Simulation summary

HSE06 predicts that CuMg30AlO32 (space group P4/mmm) has a magnetic moment per formula unit of 0.00 μB. r2SCAN gives Th2AsS (space group P6_3/mmc) a total spin moment of 0.00 μB per formula unit.